First-principles data

formula; space group; theory; bulk elastic modulus [GPa]
Pd7Se6; P4/mmm, tetragonal; r2SCAN; 98
Cr6CN2; P-31m, trigonal; r2SCAN; 171
Zn2La4O; I4/mmm, tetragonal; r²SCAN+rVV10; 60
RhNb6Ta; Amm2, orthorhombic; r2SCAN; 196
GaZn3Ba2; Cm, monoclinic; r2SCAN; 30
Ba5Zn2B4O12F2; C2/c, monoclinic; r2SCAN; 70
perovskite InGdO3; -; r2SCAN; 165
CuIrLaCa; Amm2, orthorhombic; r2SCAN; 64
Al4Ca3SrSi4; P-6m2, hexagonal; r2SCAN; 59
BiY4CaSe4; I4/m, tetragonal; r²SCAN+rVV10; 72
V6PtGa; Pm-3; PET-OMat-S (machine-learned potential); 183
AlSeF; P-1; PET-MAD-S 1.6+D3(BJ) (machine-learned potential); 30